First-principles data

r2SCAN gives tetragonal Li8CuAg2AuSb4 (I-42m, no. 121) a unit cell volume of 553.9 Å³ and a number of formula units Z of 2.

MACE-MPA-0 (machine-learned potential) gives monoclinic MnCoNi3 (Cm, no. 8) a unit cell volume of 113.5 Å³ and a number of atoms in the cell of 10.

SevenNet-l3i5 (machine-learned potential) predicts that tetragonal HfTa5Mo4 (P4/mmm, no. 123) has a unit cell volume (Z = 1) of 175.7 Å³.

r2SCAN+U predicts that trigonal NiGeTeO6 (P-31c, no. 163) has a conventional cell volume of 190.6 Å³ and a number of atoms in the cell of 18.

PBEsol predicts that monoclinic IrPt3Ge4 (Pm, no. 6) has a unit-cell volume (Z = 1) of 127.2 Å³.

r2SCAN gives orthorhombic SrCa5Zn6 (Cmmm, no. 65) a volume of the conventional unit cell (24 atoms) of 603.2 Å³.

PET-OMAD-S (machine-learned potential) predicts that orthorhombic Ge2Si (Imm2, no. 44) has a cell volume of 260.4 Å³, a number of formula units Z of 4 and a volume per atom of 21.70 Å³.

rSCAN predicts that monoclinic Pb2SSe (C2/m, no. 12) has a unit-cell volume of 889.1 Å³, a number of formula units Z of 8 and a volume per atom of 27.78 Å³.

r2SCAN gives rhombohedral HfTa2Nb2Si5 (R3m, no. 160) a unit cell volume (hexagonal axes, 30 atoms) of 520.5 Å³ and a volume per atom of 17.35 Å³.

PET-MAD-S 1.6+D3(BJ) (machine-learned potential) gives cubic SrNbOsGa (F-43m, no. 216) a unit cell volume (16 atoms) of 283.9 Å³.

PBEsol predicts that rhombohedral Ti3VC2N2 (R-3m, no. 166) has a cell volume (hexagonal axes, 24 atoms) of 223.2 Å³.

PBE gives rutile-type iron(II) fluoride a unit cell volume (6 atoms) of 74.95 Å³.